Calculated properties

Er1 Ge1 Ti1 (P4/nmm)
functional: PBEsol+DMFT
Sommerfeld coefficient: 7.335 mJ/(mol K²)

Co1 Ru2 Sc3 (Cmmm)
functional: PBEsol+DMFT
Sommerfeld coefficient: 10.884 mJ/(mol K²)

B1 Ge6 In8 O28 P1 (Cm)
functional: r2SCAN, harmonic
first phonon band gap edge ratio from r2SCAN (upper/lower, 1 when there is no gap): 1.03
r2SCAN zero-point vibrational energy: 75.6 meV per atom
DFT (r2SCAN) vibrational entropy at T = 298 K: 858 J/(mol K)

Ga4 Ti2 Zr1 (I4/mmm)
functional: r2SCAN, quasi-harmonic to first order, at constant pressure, with the electrons' part, if any
r2SCAN-calculated heat capacity Cp at room temperature: 168.7 J/(mol K)

Na8 S1 Se3 (Pm-3m)
functional: DFT-PBEsol
mean high-frequency relative permittivity: 3.868
αV/3 (300 K): 25.37 ppm/°C
mean Gruneisen parameter ⟨γ⟩ (300 K): 1.293
heat capacity Cp at room temperature: 294.5 J/(mol K)
entropy at 298.15 K: 427.4 J/(mol K)
directionally averaged long-wavelength refractive index: 1.967

Cr1 Na1 Pa1 S4 (Imma)
functional: DFT-r2SCAN
E_above_hull: 79 meV per atom
crystal binding energy relative to isolated atoms: 4.73 eV per atom
electronic density of states at the Fermi level N(EF): 0.27 per eV per atom
unrenormalized Sommerfeld coefficient γ0: 4.41 mJ/(mol K²)
mass density: 4.47 g/cm3
formation energy per atom including spin-orbit coupling: -1.481 eV per atom

Ga1 Nb6 V1 (Pm-3)
functional: DFT-r2SCAN
E_above_hull: 12 meV per atom
crystal binding energy relative to isolated atoms: 5.90 eV per atom
electronic density of states at the Fermi level N(EF): 0.83 per eV per atom
unrenormalized Sommerfeld coefficient γ0: 15.60 mJ/(mol K²)
mass density: 8.17 g/cm3

La3 Rh1 Se2 (I4/mmm)
functional: PBEsol+DMFT
Sommerfeld coefficient: 10.998 mJ/(mol K²)